First-principles data

CoMgSi2 in Cmcm, No. 63 / r2SCAN / elastic constant (C44) 81.7 GPa / elastic constant (C55) 130 GPa / elastic constant (C66) 84.4 GPa
LaFe3Si2 in P63/mmc / r2SCAN / elastic constant (C11) 225 GPa / elastic constant (C12) 102 GPa / elastic constant (C13) 52.7 GPa / elastic constant (C33) 178 GPa / elastic constant (C44) 72.2 GPa
Sc3Y4S8 in C2/m, No. 12 / r2SCAN / elastic constant (C11) 203 GPa / elastic constant (C12) 28.2 GPa / elastic constant (C13) 26.7 GPa / elastic constant (C22) 203 GPa / elastic constant (C23) 26.2 GPa / elastic constant (C33) 202 GPa
Rh2NiB2 in C2/c, No. 15 / r2SCAN / elastic constant (C44) 109 GPa / elastic constant (C55) 95.0 GPa / elastic constant (C66) 83.4 GPa / elastic constant (C15) 7.4 GPa / elastic constant (C25) 18.3 GPa / elastic constant (C35) -3.4 GPa
Zr3Lu4O12 in P-1, No. 2 / r2SCAN / elastic constant (C44) 94.9 GPa / elastic constant (C55) 93.2 GPa / elastic constant (C66) 96.0 GPa / elastic constant (C14) -11.2 GPa / elastic constant (C15) -0.5 GPa / elastic constant (C16) 4.0 GPa
Pd12MnZr3 in P4/mmm, No. 123 / r2SCAN / elastic constant (C11) 259 GPa / elastic constant (C12) 138 GPa / elastic constant (C13) 136 GPa / elastic constant (C33) 253 GPa / elastic constant (C44) 101 GPa / elastic constant (C66) 100 GPa
Mn12Zr in C2, No. 5 / r2SCAN / elastic constant (C11) 149 GPa / elastic constant (C12) 20.1 GPa / elastic constant (C13) 46.0 GPa / elastic constant (C22) 144 GPa / elastic constant (C23) 19.4 GPa / elastic constant (C33) 144 GPa
Zr2TiNi2Pd2As4 in Pm / r2SCAN / elastic constant (C44) 72.3 GPa / elastic constant (C55) 56.3 GPa / elastic constant (C66) 72.1 GPa / elastic constant (C15) 7.2 GPa / elastic constant (C25) -0.8 GPa / elastic constant (C35) 4.7 GPa
Fe4Be3Si3O12Se in P2, No. 3 / r2SCAN+U / elastic constant (C44) 51.6 GPa / elastic constant (C55) 55.6 GPa / elastic constant (C66) 54.6 GPa / elastic constant (C15) -3.9 GPa / elastic constant (C25) -2.9 GPa / elastic constant (C35) -1.9 GPa
CaZnSi3O8 in P-1 / r2SCAN / elastic constant (C44) 46.0 GPa / elastic constant (C55) 32.6 GPa / elastic constant (C66) 36.1 GPa / elastic constant (C14) -1.6 GPa / elastic constant (C15) -17.1 GPa / elastic constant (C16) -7.2 GPa
TeSe2 in P1, No. 1 / r2SCAN+rVV10 / elastic constant (C24) -1.4 GPa / elastic constant (C25) -0.6 GPa / elastic constant (C26) 0.4 GPa / elastic constant (C34) 0.5 GPa / elastic constant (C35) 0.5 GPa / elastic constant (C36) 0.7 GPa
ErOs2Si2 in I4/mmm / r2SCAN / elastic constant (C11) 302 GPa / elastic constant (C12) 113 GPa / elastic constant (C13) 138 GPa / elastic constant (C33) 275 GPa / elastic constant (C44) 87.5 GPa / elastic constant (C66) 119 GPa